Simulation summary

F5 Rb2 Sc1 [C2/m] | DFT-r2SCAN | energy separation between the two highest valence bands 0.00 eV